1. triclinic C₆H₂₆As₂Mn₃N₈S₆ in No. 2: r²SCAN+rVV10 shifted to the HSE06 gap energy at which direct absorption first reaches 1 per micrometre 3.33 eV, computed absorption edge offset above Eg 0.38 eV, energy at which direct absorption first reaches 10 per micrometre 4.08 eV, linear absorption coefficient (direct transitions, 589 nm) 0.00 per μm, ideal PCE at 0.5 μm absorber thickness (direct transitions only) 1.9 %
2. monoclinic Cs₂Li₂SrBr₆ in No. 12: r²SCAN+rVV10 shifted to the HSE06 gap energy at which direct absorption first reaches 1 per micrometre 5.73 eV, computed absorption edge offset above Eg 0.23 eV, energy at which direct absorption first reaches 10 per micrometre 6.50 eV, linear absorption coefficient (direct transitions, 589 nm) 0.00 per μm, ideal PCE at 0.5 μm absorber thickness (direct transitions only) 0.0 %
3. monoclinic CsLiPuO₃ in No. 11: r²SCAN shifted to the HSE06 gap energy at which direct absorption first reaches 1 per micrometre 2.90 eV, computed absorption edge offset above Eg 0.21 eV, linear absorption coefficient (direct transitions, 589 nm) 0.00 per μm, ideal PCE at 0.5 μm absorber thickness (direct transitions only) 5.3 %
4. orthorhombic SbO(AsO₄) in No. 19: r²SCAN shifted to the HSE06 gap energy at which direct absorption first reaches 1 per micrometre 4.59 eV, computed absorption edge offset above Eg 0.62 eV, energy at which direct absorption first reaches 10 per micrometre 5.51 eV, linear absorption coefficient (direct transitions, 589 nm) 0.00 per μm, ideal PCE at 0.5 μm absorber thickness (direct transitions only) 0.0 %